MS-PBEl gives AlSrBa2O (P4/mmm, No. 123) a formation energy of -1.1 eV per atom. r2SCAN+U gives NpCsSbO6 (Imma, No. 74) a formation energy of -2.4 eV per atom. r2SCAN+D3(BJ) predicts that W2CSi (Pmc2_1, No. 26) has a formation energy of 0.2 eV per atom. r2SCAN-L gives VMoC (Cmmm, No. 65) (remark: doubtful: it includes the strain energy of another functional's geometry) a formation energy of -0.3 eV per atom. r2SCAN+rVV10 gives ordered Ba0.75Ca0.25Se (P4/mmm, No. 123) a formation energy of -2.3 eV per atom. r2SCAN+rVV10 gives InPtLi2 (F-43m, No. 216) a formation energy of -0.6 eV per atom. DFT-r2SCAN gives V12As7 (P-6, No. 174) a formation energy of -0.6 eV per atom. In experiments on SrB6 (Pm-3m), the formation enthalpy is -50.4 kcal/mol (298 K). MS2 predicts that SrB6 (Pm-3m, No. 221) has a formation energy of -0.5 eV per atom. r2SCAN+rVV10 gives TiLaAs2 (C2/m, No. 12) a formation energy of -1.4 eV per atom. Measurements on HfB (phase not stated) find a formation enthalpy of -47 kcal/mol, or -1.02 eV/atom (298 K). DFT-HSE06 predicts that HfB (Cmcm, No. 63) (remark: doubtful: it includes the strain energy of another functional's geometry) has a formation energy of -0.8 eV per atom. r2SCAN+rVV10 gives In3Se4S (P3m1) a formation energy of -0.5 eV per atom. DFT-HSE06 gives Nb2W2CN2 (P1) (remark: doubtful: it includes the strain energy of another functional's geometry) a formation energy of -0.5 eV per atom. DFT-r2SCAN predicts that Zn2CuMgSr (Imm2, No. 44) has a formation energy of -0.1 eV per atom. DFT-r2SCAN predicts that FeCeSiN (P4/nmm, No. 129) has a formation energy of -1.0 eV per atom. r2SCAN+rVV10 gives Ba2GeBiAs (P2_1/m, No. 11) a formation energy of -0.9 eV per atom. DFT-r2SCAN predicts that Cu3Au4Mn2 (C2/m, No. 12) has a formation energy of -0.2 eV per atom.